Task: estimate the HSE06 result for Sc₃O₄Br [P4/mmm].
Answer: theoretical electronic band gap 3.04 eV

Q: What does HSE06 give for BiCuNiS3 [P212121]?
A: The theoretical electronic band gap is 1.36 eV.

Task: estimate the HSE06 result for α-B [R-3m].
Answer: theoretical electronic band gap 2.10 eV
As measured, B (phase not stated) has a band gap of 1.55 eV (298 K).

Task: estimate the HSE06 result for Ba₃Pa₂O₅N₂ [I4/mmm].
Answer: theoretical electronic band gap 3.35 eV

Q: What does HSE06 give for AgSn2 [P63/mmc]?
A: The theoretical electronic band gap is 0.00 eV.

Task: estimate the HSE06 result for MgMn2Te3 [I4/mmm].
Answer: theoretical electronic band gap 0.80 eV

Task: estimate the PBEsol result for the (100) face of Sr₂GaSbP [P2₁/m] (13.9 Å thin film).
Answer: theoretical electronic band gap 0.00 eV

Q: What does PBEsol give for MgCdSe₂ [I4̄2d]?
A: The theoretical electronic band gap is 1.48 eV.